Calculated properties

monoclinic Ta₃V (P2/m, No. 10)
functional: PBEsol
electron-phonon coupling constant λ: 1.144
average distance an electron travels between collisions at 300 K: 2.286 nm

orthorhombic Mo₂CoB₂ (Immm, No. 71)
functional: PBEsol
electron-phonon coupling constant λ: 0.309
average distance an electron travels between collisions at 300 K: 5.873 nm